cubic Cd2TlCsBr6 (Fm-3m, #225) by HSEsol -> cell volume V (Z = 4) 1284 Å³, volume per atom 32.09 Å³
orthorhombic Al6NbZr (Cmmm, #65) by PBEsol -> cell volume V 262.8 Å³, number of formula units Z 2
tetragonal Al3In3Zr2 (P-4m2, #115) by LDA -> cell volume V 151.0 Å³, number of formula units Z 1
tetragonal Li2MgSiTe4 (I-42m, #121) by PET-MAD-S 1.6 (machine-learned potential) -> cell volume V 483.0 Å³, number of formula units Z 2, volume per atom 30.19 Å³
triclinic Ra2Po3 (P-1, #2) by r2SCAN+rVV10 -> cell volume V (Z = 1) 235.9 Å³, volume per atom 47.17 Å³
rhombohedral Ga3Al2P4As (R3m, #160) by PET-OMAD-S (machine-learned potential) -> cell volume V (hexagonal axes) 622.1 Å³, number of atoms in the cell 30, volume per atom 20.74 Å³
monoclinic Ta2InScO8 (P2, #3) by r2SCAN -> cell volume V (12 atoms) 143.4 Å³, volume per atom 11.95 Å³
rhombohedral ordered Cs0.5K0.5Br (R-3m, #166) by PET-MAD-S 1.6 (machine-learned potential) -> cell volume V (hexagonal axes) 503.7 Å³, number of atoms in the cell 12, volume per atom 41.98 Å³
monoclinic AuLiP2 (Cm, #8) by PBEsol -> cell volume V (Z = 2) 144.8 Å³
trigonal ZnCdMgO3 (P-3m1, #164) by HISS -> cell volume V (Z = 2) 126.1 Å³, volume per atom 10.51 Å³
AlCuSSe (C2/m) by r2SCAN -> cell volume V 291.2 Å³, number of atoms in the cell 16
Mg4Ag3 (I4/mmm) by PBEsol -> cell volume V 256.2 Å³, number of atoms in the cell 14